Calculations on RbTl3CO3Cl2 in Pm, #6 with r²SCAN+rVV10 yield a cell volume V (Z = 1) of 228.1 Å³. With LDA, we obtain for WAs2O7 in P21/c, #14 a cell volume V (40 atoms) of 543.6 Å³ and a volume per atom of 13.59 Å³. With AM05, we obtain for GaBa3O in Pm-3m, #221 a cell volume V (Z = 1) of 154.9 Å³ and a volume per atom of 30.97 Å³. Calculations on EuCuSe2O6 in C2/c, #15 with r²SCAN+U yield a cell volume V of 592.8 Å³, a number of formula units Z of 4 and a volume per atom of 14.82 Å³. Calculations on Sr2BeMnO5 in Imma with r²SCAN yield a cell volume V of 408.6 Å³ and a number of formula units Z of 4. With r²SCAN, we obtain for Th2SbN2 in I4/mmm, #139 a cell volume V of 228.1 Å³ and a number of atoms in the cell of 10. With r²SCAN, we obtain for ZnGaInO4 in R3m, #160 a cell volume V (hexagonal axes, Z = 3) of 246.2 Å³. Calculations on C15 Ir2Nd with MACE-MPA-0 (machine-learned potential) yield a cell volume V (24 atoms) of 456.4 Å³ and a volume per atom of 19.02 Å³. Calculations on Hf3Si3N8 in R-3m, #166 with PBE yield a cell volume V (hexagonal axes, Z = 3) of 461.0 Å³. Calculations on CuPt2Mo in P4/mmm, #123 with EAM (force field) yield a cell volume V (4 atoms) of 57.28 Å³. With r²SCAN+rVV10, we obtain for tetragonal Ru2Si3 in P-4c2 a cell volume V (Z = 4) of 273.4 Å³. Calculations on In2Li3Na3F12 garnet with r²SCAN yield a cell volume V (160 atoms) of 2000 Å³. With LDA, we obtain for SnAl2Mn3 in P-3m1, #164 a cell volume V (6 atoms) of 77.57 Å³ and a volume per atom of 12.93 Å³. With PET-OMAD-S (machine-learned potential), we obtain for Cu2RbCs3AsP in Pm, #6 a cell volume V of 252.6 Å³, a number of formula units Z of 1 and a volume per atom of 31.58 Å³. Calculations on TaMoIrRh in Pmmm with rev-vdW-DF2 yield a cell volume V (Z = 1) of 60.78 Å³. Calculations on URuB4 in Cmmm with PBEsol yield a cell volume V (24 atoms) of 236.1 Å³ and a volume per atom of 9.836 Å³. Calculations on Cr3Nb2C2 in C2/m, #12 with PET-OMat-S (machine-learned potential) yield a cell volume V (Z = 2) of 155.9 Å³. Calculations on Ba6Pd2P in Pnnm with r²SCAN yield a cell volume V (18 atoms) of 834.5 Å³. With r²SCAN, we obtain for BiBa2SbO6 in R-3, #148 a cell volume V (hexagonal axes, Z = 3) of 471.6 Å³ and a volume per atom of 15.72 Å³. Calculations on rhombohedral perovskite CuLaO3 with LDA yield a cell volume V (hexagonal axes, Z = 6) of 333.9 Å³. With r²SCAN+rVV10, we obtain for Cs2TcOBr5 in I4mm a cell volume V of 581.9 Å³ and a number of formula units Z of 2. With MACE-MPA-0 (machine-learned potential), we obtain for Si3GeO8 in Pmm2, #25 a cell volume V of 203.8 Å³ and a number of formula units Z of 2. Calculations on Gd4P3Sb in Cmmm, #65 with HSE06 yield a cell volume V of 405.2 Å³ and a number of atoms in the cell of 16. Calculations on InMg2N in P63/mmc, #194 with r²SCAN yield a cell volume V of 143.7 Å³, a number of atoms in the cell of 8 and a volume per atom of 17.96 Å³.